Computed values

NiMnLaGe2 (I-4m2), (001) face, Ge-terminated, with MnNi beneath and, on the other side, La-terminated, with Ge beneath / r2SCAN / mean surface energy 1.36 J/m² / mean tensile surface stress averaged over directions 0.1 N/m
NpScMgO6 (P-31c) / HSE06 / theoretical band gap 2.85 eV
CuNi3Sc2 (P6_3/mmc) / r2SCAN (remark: metallic, and in good metals electrons carry most of the heat) / bulk over shear modulus 2.57 / longitudinal sound speed 5.76 km/s / transverse sound speed 2.92 km/s / mean sound speed 3.27 km/s / Debye temperature 407 K / minimum lattice thermal conductivity 1.1 W/(m K)
Cu3NiCa2Sb4 (P-4m2) / r2SCAN / permittivity at 633 nm (ε1) 6.7 / permittivity at 633 nm (ε2) 8.3
MgAg2SnS4 (P-42m), -3% biaxial strain in the (001) plane, other dimensions held / HSE06 (remark: without LO-TO splitting) / highest zone-center phonon frequency 383 cm-1
NiTiGe (P-6m2) / r2SCAN / theoretical band gap 0.00 eV
Np2PaK3O9 (P-3m1) / r2SCAN / distance to the next valence band of its spin 0.54 eV
dhcp lanthanum (P6_3/mmc) / r2SCAN+rVV10 / cohesive energy 4.23 eV per atom; vs experiment: cohesive energy 427 kJ/mol (enthalpy of atomization)
In2GeTe4 (P-3) / r2SCAN+rVV10 / theoretical least direct gap 0.88 eV
CeIr2B2 (Fddd) / r2SCAN / electrons per atom (filled shells, Ce 5d) 2.0 / band centre from the Fermi level (filled shells, Ce 5d) -3.33 eV / electrons per atom (filled shells, Ce 4f) 1.2 / band centre from the Fermi level (filled shells, Ce 4f) -0.53 eV / electrons per atom (filled shells, Ir 5d) 7.8 / band centre from the Fermi level (filled shells, Ir 5d) -4.12 eV
Ge4Se3S (P-1), (001) surface / r2SCAN+rVV10 / surface energy 0.25 J/m2
InGa3N4(010) [wurtzite (11-20)]/Si(100) heterojunction / r2SCAN+rVV10 with HSE06 band edges / valence offset (film less substrate) -1.77 eV / conduction offset (film less substrate) -0.700 eV
Ag2BiCl2F3 (P-1) / HSE06 / theoretical band gap 3.30 eV
Zr2Pd9In (P4/mmm) / r2SCAN (remark: metallic, and in good metals electrons carry most of the heat) / bulk over shear modulus 2.25 / longitudinal sound speed 5.07 km/s / transverse sound speed 2.68 km/s / mean sound speed 2.99 km/s / Debye temperature 354 K / minimum lattice thermal conductivity 0.91 W/(m K)
ZnCu2B2O6 (P2_1/c) / r2SCAN+U / formation energy -1.81 eV/atom
ZnPt2ScLa (I-4m2), ε_biax = +1.5% in the (001) plane / HSE06 / lowest optical phonon at the zone centre (negative if imaginary) 70.01 cm⁻¹
AlPt4Pd4 (I4/mmm) / r2SCAN (remark: metallic, and in good metals electrons carry most of the heat) / bulk over shear modulus 3.46 / longitudinal sound speed 4.50 km/s / transverse sound speed 2.06 km/s / mean sound speed 2.32 km/s / Debye temperature 281 K / minimum lattice thermal conductivity 0.79 W/(m K)
Cu2SiSe3 (Cc), conduction electrons / HSE06 with spin–orbit coupling / Seebeck coefficient at 300 K (doping 1e+18 per cm³) -267 μV/K / Seebeck coefficient at 300 K (doping 1e+19 per cm³) -104 μV/K / Seebeck coefficient at 300 K (doping 1e+20 per cm³) -46 μV/K
V2CrMn3 (P4/mmm) / r2SCAN / interband ε2 (3 eV) 20 / interband ε2 (5 eV) 10
lithium tungstate (R-3) / r2SCAN / cohesive energy with spin-orbit coupling 5.57 eV/atom
ordered Sr0.5Ca3.5Mn3AlO10 (P1) / r2SCAN+U / energy above hull 77 meV/atom / density 4.08 g/cm³
BeZr2SiTe (P-6m2) / r2SCAN / bulk modulus 119 GPa
stannite-type SnHgCu2S4 / PET-MAD-S 1.6 (machine-learned potential) / volume 21.3 Å³/atom
RuMnNbTi (P4mm) / r2SCAN / reflectance (450 nm) 60 % / reflectance (550 nm) 62 % / reflectance (633 nm) 59 % / reflectance (650 nm) 59 %
BiLuO3 (Pnma) / r2SCAN / hole mass (along c) 1.4 m_e / hole mass (along b) 2.1 m_e / hole mass (along a) 2.2 m_e
Cs2ThI2Br4 (I4/mmm) / r2SCAN+rVV10 / electrons per atom (filled shells, Cs 5p) 6.0 / band centre from the valence band top (filled shells, Cs 5p) -7.08 eV / electrons per atom (filled shells, Th 6d) 2.2 / electrons per atom (filled shells, Th 5f) 0.7 / band centre from the valence band top (filled shells, Th 5f) -0.93 eV / electrons per atom (filled shells, I 5p) 5.4
Ru5VNb6 (Cmmm) / r2SCAN / volume 15.7 Å³/atom
CaAlF6 (Fm-3m) / r2SCAN (remark: metallic, and in good metals electrons carry most of the heat) / bulk over shear modulus 3.32 / longitudinal sound speed 6.18 km/s / transverse sound speed 2.87 km/s / mean sound speed 3.23 km/s / Debye temperature 378 K / minimum lattice thermal conductivity 1.0 W/(m K)
potassium difluoroiodate (Pca2_1) / r2SCAN (remark: signs depend on the cell's orientation) / Pockels coefficient (r33) 6.93 pm/V / Pockels coefficient (r42) 1.70 pm/V / Pockels coefficient (r13) 0.88 pm/V / Pockels coefficient (r23) 0.58 pm/V / Pockels coefficient (r51) 0.36 pm/V
Ba3InCmS6 (R-3c) / r2SCAN+rVV10 / electrons per atom (filled shells, Cm 5f) 7.2 / band centre from the valence band top (filled shells, Cm 5f) -2.01 eV / electrons per atom (filled shells, S 3p) 5.1 / band centre from the valence band top (filled shells, S 3p) -1.47 eV
Au5Pt10B2 (P31m) / r2SCAN / net magnetic moment 0.00 μB/atom
VCdO3Cl (Pnma) / r2SCAN / volume 16.5 Å³/atom